Calculated properties

| crystal | symmetry | case | functional | remark | result |
|---|---|---|---|---|---|
| In3Ta | I4/mmm | - | DFT (r2SCAN) | - | lowest optical phonon frequency at Γ (imaginary shown as negative) 74.53 1/cm |
| AgCaSe3Y | P2_1/m | at 300 kelvin | DFT (r2SCAN) | - | lattice component of thermal conductivity (κl) 1.2 W/mK; κ_lat without phonon-isotope scattering 1.2 W/mK; lattice thermal conductivity of a polycrystal with 100 nm grains 0.95 W/mK; phononic thermal diffusivity 0.76 mm²/s; heat capacity at constant volume (Cv) 1.60 MJ/(m³ K); mode-heat-capacity-weighted average anharmonic linewidth as a percentage of frequency 4.4 |
| PdSi2SnSr | I4mm | - | DFT (r2SCAN) | - | reflectance dip wavelength 600 nm; R at the reflectance dip 49 % |
| O2Sc | C2/m | chlorine substituting for oxygen, Wyckoff 4i, at 0.4 0 0.55 in direct coordinates | r²SCAN with HSE06 band edges | - | charge-state transition level (+1/0) referenced to the VBM 2.73 eV; charge-state transition level (+1/0) under the CBM 2.58 eV; charge-state transition level (0/-1) referenced to the VBM 2.85 eV; charge-state transition level (0/-1) under the CBM 2.47 eV |
| Al3As2P | I-4m2 | - | DFT (r2SCAN) | - | aggregate shear-wave velocity VS 3.799 km/s; Debye temperature (elastic) 448.1 K |
| ordered Cd0.25Zn0.75Se | P-43m | erbium substituting for cadmium | r²SCAN with HSE06 band edges | 4f levels left out | charge-state transition level (+1/0) referenced to the VBM 2.08 eV; charge-state transition level (+1/0) under the CBM 0.02 eV |
| LaAc2V2N6 | I4/mmm | - | DFT (r2SCAN) | - | elastic shear modulus 77 GPa; elastic modulus 198 GPa |
| Bi2O6ScSr | R3 | - | DFT (r2SCAN) | - | maximum ρλ over the transport axes 410 ×10⁻¹⁶ Ω m²; degree of spin polarization of the current -40 % |
| Na3Cr3SiS8 | R-3m | - | DFT (r2SCAN) | - | Curie–Weiss temperature -11 K |
| ScWN3 | P21/m | - | hybrid DFT (HSE06) | - | ion-clamped dielectric constant 6.73; refractive index n 2.59; birefringence Δn 0.236; below-gap reflectance 0.197; electronic polarizability 10.9 Å³ per formula unit |
| CaF6LiPd | P4_2nm | - | hybrid DFT (HSE06) | - | theoretical band gap Eg 2.6 eV |
| single-layer MoSi2N4/RhTe2 | - | - | r²SCAN+rVV10 | - | unrelaxed work of adhesion 0.285 J/m^2; out-of-plane spacing between the 2D layer and the electrode 3.52 Å; contact work function 5.19 eV; vacuum level (VL) shift due to the added sheet -0.273 eV |
| TiNiCu2 | F-43m | - | DFT (r2SCAN) | - | average Ti Bader charge 1.45 e; average Ni Bader charge -0.67 e; average Cu Bader charge -0.39 e |
| AlWO4 | C2/m | - | r²SCAN+U | - | ΔHf -2.7 eV per atom |
| In4Mg5 | I4/mmm | - | DFT (r2SCAN) | - | interband ε2 at 3 eV 4.5; interband ε2 at 5 eV 0.98 |
| amorphous Zr92Al8 oxynitride with 41% N | - | - | DFT (r2SCAN) | a learned potential made the glass | static dielectric constant 27.555 |
| F6FeIn | P-31c | - | hybrid DFT (HSE06) | - | largest unsigned sphere-projected magnetic moment among iron sites 4.15 μ_B |
| Cu2F8GdNa | I422 | - | r²SCAN shifted to the HSE06 gap | - | ordinary index no at 589 nm (E ⊥ c) 1.50; RI at 589 nm (along c) 1.52 |
| MnRu4Si2V | R-3m | - | DFT (r2SCAN) | - | ΔHf -0.6 eV per atom |
| Pd(AsF6)Br | P1 | - | hybrid DFT (HSE06) | - | theoretical monolayer bandgap Eg 1.55 eV |
| Bi4GeS7 | P-3m1 | - | r²SCAN+rVV10 | - | average Bi Bader charge 1.31 e; average Ge Bader charge 0.91 e; average S Bader charge -0.88 e |
| CaS4Y2 | Pnma | - | DFT (r2SCAN) | - | electron band mass 0.52 m_0 |
| FrAgSnCl2F4 | C2 | - | PET-MAD-S 1.6+D3(BJ) (machine-learned potential) | - | B0 23 GPa |
| hexagonal La2O3 | P-3m1 | nitrogen–zirconium complex (N_O–Zr_La) | hybrid DFT (HSE06) | the host may rearrange around N_O–Zr_La(+6); N_O–Zr_La(+6) may not be converged | spin magnetic moment in the +6 charge state 0 μ_B |
| C2N2NiS2 | C2/m | at 300 kelvin | r²SCAN+rVV10 | - | median speed of the phonons responsible for heat conduction along the hardest heat-flow direction 1.5 km/s |
| O2Pd | Cmce | - | r²SCAN+rVV10 shifted to the HSE06 gap | - | real part of the refractive index for E ∥ a at 589 nm 3.49; refractive index nb at 589 nm 3.35; RI at 589 nm (along c) 2.66 |
| BaCaMnO4 | I4mm | - | mBJ | - | net magnetization 0.0 Bohr magnetons per atom |
| Cr3VW | Cmcm | - | DFT (r2SCAN) | - | average V Bader charge 0.73 e; average W Bader charge -0.78 e; average Cr Bader charge 0.02 e |
| Ag2Mg5Pd | Pbam | - | DFT (r2SCAN) | - | B0 65 GPa |
| BiHgPSn | I2_12_12_1 | with the lattice vectors of HgSnBiAs | DFT-PBEsol | - | lowest optical phonon frequency at Γ (imaginary shown as negative) 18.65 1/cm |
| MgSe3Zr | P2_1/m | - | r²SCAN+rVV10 shifted to the HSE06 gap | - | RI at 589 nm (vibration direction 31° from a) 3.13; refractive index nb at 589 nm 3.71; n (λ = 589 nm, E at 42° to c) 3.86 |
| Ni3Si/AlN (10-10) | - | - | r²SCAN with HSE06 band edges | this method failed its lab check | barrier height ΦBn 2.67 eV; barrier height ΦBp 2.94 eV |